## tetragonal Hf2RhCu3 (space group P4mm)
DFT-r2SCAN results
lightness (L*): 73
CIELAB a*: 3
b* coordinate in CIELAB colour space: -4
CIE 1976 a,b chroma: 6

## orthorhombic CaPdZn2Ge (space group Imm2)
DFT-r2SCAN results
lightness (L*): 80
CIELAB a*: 1
b* coordinate in CIELAB colour space: 6
CIE 1976 a,b chroma: 6

## tetragonal NiPd3Cu4 (space group P4/mmm)
DFT-r2SCAN results
lightness (L*): 83
CIELAB a*: 1
b* coordinate in CIELAB colour space: 4
CIE 1976 a,b chroma: 4

## TbAl2Si2 (space group P-3m1)
DFT-r2SCAN results
lightness (L*): 73
CIELAB a*: 0.00
b* coordinate in CIELAB colour space: -2
CIE 1976 a,b chroma: 2

## tetragonal Sc3ZrPt4 (space group I4/mmm)
DFT-r2SCAN results
lightness (L*): 78
CIELAB a*: -6
b* coordinate in CIELAB colour space: 46
CIE 1976 a,b chroma: 46

## monoclinic Pd2AuGa8 (space group C2/m)
DFT-r2SCAN results
lightness (L*): 87
CIELAB a*: -1
b* coordinate in CIELAB colour space: 1
CIE 1976 a,b chroma: 1

## HgH (space group Fddd)
r2SCAN+rVV10 results
lightness (L*): 74
CIELAB a*: 0.00
b* coordinate in CIELAB colour space: 0.00
CIE 1976 a,b chroma: 0.00

## monoclinic Ti6BN3 (space group P2_1/m)
DFT-r2SCAN results
lightness (L*): 75
CIELAB a*: 1
b* coordinate in CIELAB colour space: 0.00
CIE 1976 a,b chroma: 1

## orthorhombic Cu2AuAl (space group Pmmn)
DFT-r2SCAN results
lightness (L*): 85
CIELAB a*: 5
b* coordinate in CIELAB colour space: 26
CIE 1976 a,b chroma: 26

## cubic MgTiAg2 (space group Fm-3m)
DFT-r2SCAN results
lightness (L*): 78
CIELAB a*: -1
b* coordinate in CIELAB colour space: 8
CIE 1976 a,b chroma: 8

## cubic Ba2ScIrO6 (space group Fm-3m)
DFT-r2SCAN results
lightness (L*): 54
CIELAB a*: -9
b* coordinate in CIELAB colour space: 6
CIE 1976 a,b chroma: 11

## orthorhombic CaSn4 (space group Cmcm)
DFT-r2SCAN results
lightness (L*): 90
CIELAB a*: 1
b* coordinate in CIELAB colour space: 3
CIE 1976 a,b chroma: 3

## tetragonal ErNi2Ge2 (space group I4/mmm)
DFT-r2SCAN results
lightness (L*): 69
CIE 1976 a,b chroma: 3

## LaRh3Si7 (space group R-3c)
DFT-r2SCAN results
lightness (L*): 76
CIELAB a*: -1
b* coordinate in CIELAB colour space: -2
CIE 1976 a,b chroma: 3

## AuTl2 (space group I4/mcm)
DFT-r2SCAN results
lightness (L*): 85
CIELAB a*: 1
b* coordinate in CIELAB colour space: -1
CIE 1976 a,b chroma: 1

## MgCu5Zn2 (space group P4/mmm)
DFT-r2SCAN results
lightness (L*): 90
CIELAB a*: 4
b* coordinate in CIELAB colour space: 34
CIE 1976 a,b chroma: 34

## ScHfAs2 (space group R-3m)
DFT-r2SCAN results
lightness (L*): 66
CIELAB a*: 0.00
b* coordinate in CIELAB colour space: -5
CIE 1976 a,b chroma: 5

## tetragonal Sr2Au4InAl3 (space group P-4m2)
DFT-r2SCAN results
lightness (L*): 88
CIELAB a*: -5
b* coordinate in CIELAB colour space: 4
CIE 1976 a,b chroma: 6

## CaZn5Ga7 (space group Imm2)
DFT-r2SCAN results
lightness (L*): 92
CIELAB a*: 1
b* coordinate in CIELAB colour space: -1
CIE 1976 a,b chroma: 2

## tetragonal La3BiO2 (space group I4/mmm)
DFT-r2SCAN results
lightness (L*): 59
CIELAB a*: -4
b* coordinate in CIELAB colour space: -16
CIE 1976 a,b chroma: 16

## tetragonal DyNiB4 (space group I4/mmm)
DFT-r2SCAN results
lightness (L*): 74
CIELAB a*: 0.00
b* coordinate in CIELAB colour space: 6
CIE 1976 a,b chroma: 6

## orthorhombic Ti3TaNb4 (space group Immm)
DFT-r2SCAN results
lightness (L*): 77
CIELAB a*: 3
b* coordinate in CIELAB colour space: 2
CIE 1976 a,b chroma: 3

## tetragonal Ti4CrRh3 (space group P4/mmm)
DFT-r2SCAN results
lightness (L*): 76
CIELAB a*: 0.00
b* coordinate in CIELAB colour space: 0.00
CIE 1976 a,b chroma: 0.00

## tetragonal YRh4P2 (space group P4_2/mnm)
DFT-r2SCAN results
lightness (L*): 83
CIELAB a*: 1
b* coordinate in CIELAB colour space: 4
CIE 1976 a,b chroma: 4

## tetragonal Sr2Cu4AlGe3 (space group P-4m2)
DFT-r2SCAN results
lightness (L*): 79
CIELAB a*: -5
b* coordinate in CIELAB colour space: 21
CIE 1976 a,b chroma: 22

## orthorhombic Ta2NiSi (space group Amm2)
DFT-r2SCAN results
lightness (L*): 75
CIELAB a*: 1
b* coordinate in CIELAB colour space: 3
CIE 1976 a,b chroma: 3

## tetragonal CaSc3Pt4 (space group P4/mmm)
DFT-r2SCAN results
lightness (L*): 80
CIELAB a*: -4
b* coordinate in CIELAB colour space: 25
CIE 1976 a,b chroma: 25

## orthorhombic Sc6CuZn5 (space group Cmmm)
DFT-r2SCAN results
lightness (L*): 74
CIELAB a*: 0.00
b* coordinate in CIELAB colour space: 2
CIE 1976 a,b chroma: 2

## La2YCu2 (space group P4/mbm)
DFT-r2SCAN results
lightness (L*): 80
CIELAB a*: 0.00
b* coordinate in CIELAB colour space: 7
CIE 1976 a,b chroma: 7

## tetragonal BaAu3Ga (space group P4/nmm)
DFT-r2SCAN results
lightness (L*): 73
CIELAB a*: -1
b* coordinate in CIELAB colour space: -6
CIE 1976 a,b chroma: 6

## tetragonal Hf4VBi2 (space group I4/mcm)
DFT-r2SCAN results
lightness (L*): 78
CIELAB a*: -1
b* coordinate in CIELAB colour space: 1
CIE 1976 a,b chroma: 1

## Ti6O2N (space group P-31m)
DFT-r2SCAN results
lightness (L*): 77
CIELAB a*: 1
b* coordinate in CIELAB colour space: 0.00
CIE 1976 a,b chroma: 1